Simulation summary

Crystal, Symmetry, Case, Functional, Remark, Result
orthorhombic NaCoF3, #63, -, r2SCAN+U, -, calculated band gap 3.8 eV
K2CdZnF6, Fm-3m, -, PET-MAD-S 1.6 (machine-learned potential), -, shear modulus (Hill average) 28.53 GPa; Young's modulus (Hill average) 75.80 GPa; elastic constant C11 135.6 GPa; elastic constant C12 42.69 GPa; elastic constant C44 20.35 GPa; Poisson's ratio (Hill average) 0.329
orthorhombic Mn2Rh3Ir3, #47, -, r2SCAN, -, calculated band gap 0.0 eV
CaMg3Si3O10, P-1, -, r2SCAN, -, energy above hull 59 meV/atom; cohesive energy 6.01 eV/atom; density 3.28 g/cm³
triclinic Ag2ZnSiSeS3, #1, -, LDA, -, electron effective mass 0.16 electron masses
monoclinic Cu2CdGeTe3Se, #8, 300 K, r2SCAN+rVV10, -, lattice thermal conductivity within one 100 nm grain (a) 2.4 W/(m K); lattice thermal conductivity within one 100 nm grain (b) 2.3 W/(m K); lattice thermal conductivity within one 100 nm grain (c) 1.9 W/(m K)
triclinic Sr3MnN4, #1, -, HSE06, -, calculated least direct gap 0.86 eV
cubic NaYRuH6, #216, -, r2SCAN, -, rms displacement along one axis at 298 K (Na) 0.103 Å; rms displacement along one axis at 298 K (Y) 0.075 Å; rms displacement along one axis at 298 K (Ru) 0.067 Å; rms displacement along one axis at 298 K (H) 0.153 Å
monoclinic Mn3Pt7, #12, (201) facet, r2SCAN, -, surface energy 2.0 J/m²
orthorhombic Ba3Bi2F, #63, -, r2SCAN+rVV10, -, elastic constant (C44) 14.3 GPa; elastic constant (C55) 16.5 GPa; elastic constant (C66) 28.7 GPa
PSF3, P21/c, -, r2SCAN+rVV10, -, volume 18 Å³ per atom
AlGe3C3N, Pm, -, mBJ, -, hole mass (harmonic mean over directions) 0.509 m_e
LaSe2, P21/c, self-trapped hole, r2SCAN+rVV10, no self-trapped carrier was found, trapping energy 0.00 eV
chalcopyrite silver gallium diselenide, -, "Ag on the Ga site (Ag_{Ga}), under the most favorable growth conditions for the defect", r2SCAN+rVV10 with HSE06 band edges, further charges may be stable, formation energy with Fermi level in mid gap 0.91 eV
Cr3Pd12Ag, P4/mmm, -, r2SCAN, -, largest spin moment within a sphere 3.45 μB
orthorhombic TlBa2Cu2CmO7, #25, -, r2SCAN, -, hole mass (along c) 2.6 m_e; hole mass (along a) 2.6 m_e